Task: estimate the r2SCAN+U result for Li3Ni3O3F5 (Cm, no. 8).
Answer: atomic volume 10.0 Å^3/atom

Q: What does DFT-HSE06 give for a neutral Ge-on-Rh antisite in BaPdRhGe2 (I-4m2) (25-atom cell)?
A: The near-Fermi-level density of states (DOS, window half-width ≈ 0.4 eV) is 0.411 states/eV per atom.

Task: estimate the DFT-HSE06 result for Mn3Cr3O8 (C2/m).
Answer: largest sphere-integrated Mn moment magnitude 3.99 Bohr magnetons and largest sphere-integrated Cr moment magnitude 2.47 Bohr magnetons

Q: What does DFT-r2SCAN give for CuGaRhO4 (P4_122, no. 91)?
A: The 298 K rms displacement ⟨u_c²⟩^(1/2) of oxygen atoms is 0.075 angstrom and the square root of the mean-square displacement (MSD) of O along an axis normal to c at 298 K is 0.069 angstrom.

Q: What does r2SCAN+U give for NiPtRhO6 (P-31c, no. 163)?
A: The total DOS at the Fermi energy calculated with SOC is 0.37 per eV per atom.

Task: estimate the HISS result for CoGaGe (F-43m, no. 216).
Answer: lowest ω_opt(Γ) (< 0 if imaginary) 186.4 cm⁻¹

Task: estimate the DFT-HSE06 result for a substitutional Sb impurity at the Ge site (Sb_Ge) in Na4GeO4 (P-1, no. 2).
Answer: (+1/0) thermodynamic transition level above the valence band edge 3.40 eV, (+1/0) thermodynamic transition level below the conduction band edge 1.26 eV, (0/-1) thermodynamic transition level above the valence band edge 3.47 eV and (0/-1) thermodynamic transition level below the conduction band edge 1.19 eV

Q: What does DFT-HSE06 give for Mo2VSi3 (Amm2, no. 38)?
A: The near-Fermi-level density of states (DOS, window half-width ≈ 0.2 eV) is 0.360 states/eV per atom.

Task: estimate the DFT-r2SCAN result for the (110) surface of L21 PrAu2In (outermost layer PrAu2In, subsurface PrAu2In).
Answer: outward relaxation of surface Pr atoms relative to the slab center 0.10 angstrom, outward relaxation of surface Au atoms relative to the slab center -0.08 angstrom and outward relaxation of surface In atoms relative to the slab center -0.01 angstrom

Q: What does DFT (LDA) give for WSTe (R3m)?
A: The computed VBM–CBM gap is 0.51 eV.

Q: What does r2SCAN+rVV10 give for Cs2K3CuAs2 (P6_3/mmc, no. 194)?
A: The principal component of the electric field gradient at the cesium site is -3.16 ×10²¹ V/m², the cesium electric field gradient (EFG) asymmetry parameter is 0.00, the absolute value of the nuclear quadrupole coupling constant of cesium is 0.262 MHz, the highest pure quadrupole resonance frequency of cesium is 0.056 MHz, the principal component of the electric field gradient at the copper site is -8.62 ×10²¹ V/m² and the copper electric field gradient (EFG) asymmetry parameter is 0.00.

Q: What does PET-OMat-S (machine-learned potential) give for CsRb2NbSe3Te (Cm) (+1% uniaxial strain along [010])?
A: The lowest ω_opt(Γ) (< 0 if imaginary) is 30.51 cm⁻¹.

Task: estimate the RPBE result for perovskite KMgF3 (Pm-3m) (remark: the highest of several).
Answer: ω_LO(Γ) 481 cm⁻¹

Q: What does DFT-r2SCAN give for LaNi2Cu3 (P6/mmm, no. 191)?
A: The ε_2^inter(0.5 eV) is 102, the ε_2^inter(0.75 eV) is 92, the ε_2^inter(1 eV) is 50, the ε_2^inter(1.25 eV) is 35, the ε_2^inter(1.5 eV) is 27 and the ε_2^inter(2 eV) is 18.

Task: estimate the HSE06+SOC result for AuF (P2_1/m, no. 11).
Answer: S (undoped, highest-σ direction, 300 K) 442 μV/K, S (undoped, highest-σ direction, 600 K) 281 μV/K, S (undoped, highest-σ direction, 900 K) 218 μV/K, undoped Seebeck coefficient along the second-best conducting direction at 300 K 90 μV/K, undoped Seebeck coefficient along the second-best conducting direction at 600 K 39 μV/K and undoped Seebeck coefficient along the second-best conducting direction at 900 K 18 μV/K

Task: estimate the DFT-r2SCAN result for La2Rh3AuSb4 (P-4m2, no. 115).
Answer: principal component of the electric field gradient at the lanthanum site -1.63 ×10²¹ V/m², lanthanum electric field gradient (EFG) asymmetry parameter 0.26, absolute value of the nuclear quadrupole coupling constant of lanthanum 8.13 MHz and highest pure quadrupole resonance frequency of lanthanum 1.73 MHz